crystal, space group, system, theory, remark, result
PrClF2, R-3m, -, r2SCAN+rVV10, -, mass per unit volume 4.91 g/cc
Be1 Cl4 K1 Li1, "P2_1/m, No. 11", -, r²SCAN, -, CBM effective mass 0.47 m_0
Ni1 O6 Os1 Pb1, "P312, No. 149", -, r2SCAN+U, -, net magnetization 0.20 T; spin polarization P at the Fermi energy 51 %
Ba1 Np1 S6 U1, "P-31c, No. 163", -, r2SCAN+rVV10, -, electron density-of-states effective mass 15 m_0; effective density of states in the conduction band at 300 K 1.5e+21 cm⁻³; energy separation to the next conduction band of the same spin 0.07 eV; mh 23 m_0; density of states effective mass of holes 13 m_0; valence band effective density of states Nv at 300 K 1.2e+21 cm⁻³
Al1 O6 Y3, "Cmc2_1, No. 36", -, r²SCAN, signs depend on the cell's orientation, piezoelectric coefficient d15 5.6 pC/N; piezoelectric coefficient d24 2.3 pC/N; piezoelectric coefficient d31 -0.2 pC/N; piezoelectric coefficient d32 -2.0 pC/N; piezoelectric coefficient d33 1.3 pC/N
Br4 Nb1 O1 Tl1, "C2, No. 5", -, HSE06 with spin–orbit coupling, -, undoped electrical conductivity over relaxation time at 900 K 0.00020 ×10¹⁸ per Ω m s
Li1 O8 Sb3, "P2_1/c, No. 14", -, HSE06, -, CBM effective mass 0.32 m_0
Bi2 Mg1 Sn1, "I-42d, No. 122", -, HSE06, -, bandgap calculated with spin–orbit coupling (SOC) 0.00 eV
MgFeCrO4, Imma, -, r2SCAN+U, -, modulus of elasticity in shear 75.3 GPa; modulus of elasticity 198 GPa; Poisson's ratio ν 0.32; mass per unit volume 4.39 g/cc; bulk modulus of elasticity 180 GPa; elastic anisotropy index Aᵁ 0.54
As3 Pd1 Pt4 Sr2, "P-4m2, No. 115", -, r²SCAN, -, number of electrons in occupied 4p states per As atom 3.7; mean energy of the filled arsenic 4p states measured from the Fermi level -4.37 eV
"Fm-3m Cu(110)/P4_2/nmc ZrO2(101), lattice match 2", -, -, r2SCAN+rVV10, this method failed a lab check: work of separation, work per unit area to separate the interface into two free surfaces 1.08 J/m2
Bi1 Ir1 O8 Y2, "Cmmm, No. 65", T/K = 600, r²SCAN, -, phonon thermal conductivity along the a axis 6.2 W/m-K; lattice thermal conductivity along the b axis 4.4 W/m-K; κ_lat (c axis) 8.8 W/m-K
Ag4 Cd1 Ge2 S7, "Cc, No. 9", -, GW (G0W0 from r2SCAN), -, VBM quasiparticle weight Z 0.75; Z(CBM) 0.79
Al2CO, R-3m, -, r²SCAN, -, net magnetization 0.00 Bohr magnetons per atom
InAl2P2As, I-4m2, "(100) surface, 4.0 Å film", HSE06, -, surface formation energy 0.65 J/m2
La2PdAl2, C2/m, -, GGA-PBEsol, without LO-TO splitting, top zone-centre optical mode 304 1/cm
Ce3 Na4 Pb1 S8, "R-3m, No. 166", -, r²SCAN, -, number of electrons in occupied 6s states per Pb atom 1.9; mean energy of the filled lead 6s states measured from the Fermi level -6.71 eV; number of electrons in occupied 6p states per Pb atom 1.5; number of electrons in occupied 5d states per Ce atom 1.9
Cr1 Hf6 Ru5, "Immm, No. 71", -, r²SCAN, -, hafnium 5d density of states at the Fermi energy per eV per hafnium atom 0.29; chromium 3d density of states at the Fermi energy per eV per chromium atom 1.45; ruthenium 4d density of states at the Fermi energy per eV per ruthenium atom 0.17
hexagonal perovskite Ba5Ta4O15, -, "under biaxial strain of +3% in the (0001) plane, other dimensions fixed", r²SCAN, -, lowest Γ-point phonon frequency excluding acoustic modes (imaginary reported as negative) 24.27 1/cm; average electronic part of the relative permittivity 4.304; zero-frequency electronic refractive index (directional average) 2.075; birefringence Δn (ne − no) -0.133
Pnma NiSi(001)/P6_3/mmc NiAs(10-11), -, -, r2SCAN+rVV10, -, work per unit area to separate the interface into two free surfaces 2.80 J/m2; minimum atom–atom distance between film and substrate 2.23 angstrom
Co5 Ti1 Y4, "P4/mmm, No. 123", -, r²SCAN, -, reflectance (λ = 450 nm) 50 %; reflectance (λ = 550 nm) 50 %; reflectance (λ = 633 nm) 51 %; reflectance (λ = 650 nm) 50 %
Br10 Ni1 Tb6, "P-1, No. 2", -, r2SCAN+rVV10, -, CBM effective mass 0.75 m_0
O11 Sr1 Ta4, "P6_322, No. 182", -, r²SCAN, -, average self-force constant of Sr 133 N/m; average self-force constant of Ta 486 N/m; average self-force constant of O 241 N/m
K2Cu2MnCl6, C2/m, -, r2SCAN+U+rVV10, -, largest spin magnetic moment in an atom-centered sphere 4.47 Bohr magnetons